Simulation summary

At the HSE06 level, Al on Hf's site next to La on Hf's site in HfO2 in Pca21 (remark: the host may rearrange around Al_Hf–La_Hf(+1); the host may rearrange around Al_Hf(+1); the host may rearrange around La_Hf(+2)) shows an E$_{bind}$ (positive = bound) for Fermi level at the host's own trapped hole's level of 1.18 eV. According to HSEsol, a 2D sheet of MgI$_2$ in P3m1, No. 156 (1 layer) has a CBM depth below vacuum of 2.53 eV. At the r²SCAN+rVV10 level, an orthorhombic BaTiO$_3$(100)/OsAl$_2$(001) junction shows a work per unit area to separate the interface into two free surfaces of 2.32 J/m², a shortest film–substrate distance of 1.82 Å and a dipole-induced potential shift at the interface of 0.66 eV. At the mBEEF level, Ba$_3$La$_6$CoIr$_2$ in P$\bar{3}$1m, No. 162 (remark: doubtful: it includes the strain energy of another functional's geometry) shows a ΔE$_f$ of -0.35 eV per atom. At the r²SCAN+D4 level, AlN shows a compression modulus of 213 GPa. Experimentally, it has a bulk modulus of 202 GPa (wurtzite). At the dielectric-dependent PBE0 level, a-Al$_{0.7}$Mg$_{0.3}$O$_{1.35}$/ML WSe$_2$ (remark: a learned potential made the glass; this method failed its lab check) shows a theoretical gate dielectric bandgap of 6.956 eV. According to HSE06, WMoRuPt in Pmmm (remark: doubtful: it includes the strain energy of another functional's geometry) has a ΔE$_f$ of -0.21 eV per atom. At the r²SCAN+rVV10 level, a-Hf–Zr–Si–O–N (20.1 at.% Hf, 9.5 at.% Zr, 5.6 at.% Si, 53.1 at.% O and 11.7 at.% N) (remark: a learned potential made the glass) shows a mass density ρ$_m$ of 7.537 g cm⁻³, a Young's modulus of 139.553 GPa, an average cation coordination of 5.936, an average bond length of 2.079 Å and an energy of formation ΔE$_f$ of -3.188 eV per atom. At the r2SCAN level, NbVGe2Sb2 in #99 shows a modulus of rigidity of 94.8 GPa, a Young's modulus of 228 GPa, a Poisson's ratio of 0.20, a mass per unit volume of 8.09 g cm⁻³, a modulus of hydrostatic compression of 128 GPa and a universal anisotropy index A^U of 0.07. According to r2SCAN, the 119Sn Mössbauer spectrum of Rh2SnS3 in P-3m1 has a Sn isomer shift δ (vs. CaSnO$_3$ or SnO$_2$) of 2.56 mm/s, a quadrupole splitting (QS) at the Sn site of 0.80 mm/s, an electric field gradient V$_{zz}$ at Sn of -9.62 ×10²¹ V/m² and an EFG asymmetry parameter η at the Sn site of 0.00. At the r2SCAN level, TiRh$_4$Al$_5$ in P4/mmm, No. 123 shows a d ln M/d ln V of 8.32 and a modulus of hydrostatic compression of 178 GPa. At the HSE06 level, FeNi$_3$ in I4/mmm, No. 139 (on the lattice of FePd3) shows a theoretical band-gap energy of 0.00 eV. At the r2SCAN level, Y$_3$PtGa$_3$Sn$_2$ in P$\bar{6}$2m, No. 189 shows a Re ε$_r$ at 633 nm wavelength of 8.6 and an ε$_2$ at 633 nm of 25. At the r²SCAN+U level, Ti$_3$V$_2$Sb(PO$_4$)$_6$ in R3, No. 146 shows a B/G of 1.78, a longitudinal sound velocity of 7.44 km/s, a shear sound velocity of 4.22 km/s, an average acoustic velocity of 4.69 km/s, a characteristic Debye temperature Θ of 603 K and an amorphous limit of the lattice thermal conductivity of 1.6 W/mK. At the PBEsol level, Ti$_4$RuCu in P4/mmm, No. 123 shows a lowest Γ-point phonon frequency excluding acoustic modes (imaginary reported as negative) of 103.9 cm^-1, a phonon contribution to the basal-plane electrical resistivity at room temperature of 17.02 μΩ-cm, a phonon-limited electrical resistivity ρ$_c$ at room temperature of 45.42 μΩ-cm, a total EPC strength λ of 0.280 and an electronic MFP λ$_e$ (T = 300 K) of 6.856 nm. According to r2SCAN, Ba2HoCu3O7 in #47 has a Bader partial charge averaged over Ba sites of 1.55 e, a Bader partial charge averaged over Ho sites of 2.21 e, a Bader partial charge averaged over Cu sites of 1.12 e and a Bader partial charge averaged over O sites of -1.24 e.